formula & symmetry & system & experimental value & method & remark & result \\
\hline
KSn4(PO4)3 & R3c & at 300 K & - & DFT-r2SCAN & - & frequency below which heat is carried in 100 nm grains (50%) 30 cm-1 \\
Ga$_{4}$AlSb$_{5}$ & Imm2, no. 44 & +4.5% shear strain between [001] and [010] & Al0.2Ga0.8Sb (alloy, F-43m): band gap 0.94 eV (300 K, cast ingot, p-type 8.6e17 to 2.8e18 cm-3, optical) & DFT-HSE06 & - & calculated band gap 0.68 eV \\
Sn3WO6 & R-3 & - & - & DFT-r2SCAN & - & magnetic moment 0.00 μB per atom \\
CoInCrS$_{3}$ & P2$_{1}$/m, no. 11 & - & - & DFT-r2SCAN & may be too low, without LO-TO splitting & highest phonon frequency 375 cm-1 \\
Mg$_{4}$Rh$_{7}$P$_{6}$ & Im$\bar{3}$m, no. 229 & - & - & DFT-r2SCAN & - & states at the Fermi level per eV per atom of its element (Rh 4d) 0.34; states at the Fermi level per eV per atom of its element (P 3p) 0.20 \\
AlInWO6 (aluminum indium tungsten oxide) & P312 & +1% biaxial strain parallel to (10-10) & - & DFT-PBEsol & - & lowest optical phonon at the zone centre (negative if imaginary) 110.1 cm⁻¹; mean electronic relative permittivity 5.891; long-wavelength refractive index (mean over directions) 2.427 \\
GaAl$_{4}$P$_{5}$ & R3m, no. 160 & - & - & DFT-r2SCAN & - & hole mass (harmonic mean over directions) 0.338 m_e \\
Sc2OsGa & P4/mmm & - & - & DFT-r2SCAN & - & mean Bader charge (Sc) 1.51 e; mean Bader charge (Os) -1.92 e; mean Bader charge (Ga) -1.10 e \\
Na$_{5}$HF$_{4}$ & R$\bar{3}$m, no. 166 & - & - & DFT-r2SCAN & - & energy above hull 3 meV/atom; cohesive energy 3.54 eV/atom; density 2.58 g/cm³ \\
In$_{2}$TeSe$_{4}$ & I4/m, no. 87 & - & - & r2SCAN+rVV10 & - & distance to the next valence band 0.08 eV \\
(10$\bar{1}$2) SrAgP surface & P6$_{3}$/mmc, no. 194 & outermost layer AgP, subsurface 2 Sr & - & DFT-r2SCAN & - & surface energy 0.78 J/m² \\
LaY$_{3}$(BO$_{3}$)$_{4}$ & R32, no. 155 & hole carriers & - & r2SCAN + spin-orbit coupling & - & Seebeck coefficient at 300 K (doping 1e+18 per cm³) 584 μV/K; Seebeck coefficient at 300 K (doping 1e+19 per cm³) 387 μV/K; Seebeck coefficient at 300 K (doping 1e+20 per cm³) 200 μV/K; Seebeck coefficient at 300 K (doping 1e+21 per cm³) 74 μV/K \\
Cu2AgAu3 & P4/mmm & - & - & DFT-r2SCAN & - & field gradient Vzz (Cu) -0.82 ×10²¹ V/m²; field gradient's asymmetry (Cu) 0.00; quadrupole coupling size (Cu) 4.34 MHz; highest NQR line (Cu) 2.17 MHz; field gradient Vzz (Ag) -2.18 ×10²¹ V/m²; field gradient's asymmetry (Ag) 0.00 \\
Mg$_{3}$Ni$_{4}$Sn$_{2}$ & P$\bar{3}$m1, no. 164 & - & - & DFT-r2SCAN & - & mean Bader charge (Mg) 1.57 e; mean Bader charge (Ni) -0.98 e; mean Bader charge (Sn) -0.39 e \\
Mg$_{3}$Hf$_{4}$Zr$_{2}$ & P$\bar{1}$, no. 2 & - & - & DFT-r2SCAN & - & lowest optical phonon at the zone centre (negative if imaginary) 80.91 cm⁻¹ \\
β′-NbRu(111)/rhombohedral KHoS$_{2}$(10$\bar{1}$4) stack & - & - & - & r2SCAN+rVV10 & - & shortest distance across 2.42 Å; interface dipole 1.50 eV \\
(100) Gd$_{2}$GeO$_{5}$ surface & P2$_{1}$/c, no. 14 & - & - & DFT-r2SCAN & - & surface ionization energy 5.93 eV \\
V2NiPt6 & Fmmm & - & - & r2SCAN + spin-orbit coupling & - & orbital moments (spins along c, V) 0.076 μB; orbital moments (spins along b, V) 0.054 μB; orbital moments (spins along b, Ni) -0.012 μB \\
Rb$_{3}$KCd$_{2}$Pb$_{2}$ & Pm, no. 6 & - & - & DFT-r2SCAN & - & volume 41.9 Å³ per atom \\
Cs2KMn3Cl9 & R3m & - & - & r2SCAN+U+rVV10 & - & electrons per atom (filled shells, Cl 3p) 5.7; band centre from the valence band top (filled shells, Cl 3p) -2.24 eV \\
BaSr$_{15}$Ca$_{4}$ & P4/mmm, no. 123 & - & - & DFT-r2SCAN & - & mean Bader basin volume (Ba) 52.0 Å³; mean Bader basin volume (Sr) 48.2 Å³; mean Bader basin volume (Ca) 79.3 Å³ \\
La$_{3}$YS$_{6}$ & R$\bar{3}$, no. 148 & - & - & DFT-HSE06 & - & calculated least direct gap 3.72 eV; calculated band gap with spin-orbit coupling 3.69 eV \\
La5Ir2Cu & I4/mcm & - & - & DFT-r2SCAN & - & magnetisation 0.054 T; spin polarisation at Fermi level 12 % \\
Ti$_{6}$Sc$_{2}$O & P$\bar{3}$m1, no. 164 & - & - & MACE-MPA-0 (machine-learned potential) & - & lowest optical phonon at the zone centre (negative if imaginary) 112.1 cm⁻¹ \\